First-principles data

Crystal	Space group	Functional	Result
BaCoO₂	Cmme, No. 67	HSE06	magnetic moment per atom 0.00 μB per atom
Ni₂O₈SrV₂	I4₁cd, No. 110	HSE06	max abs(m) in Ni atomic spheres 1.70 μ_B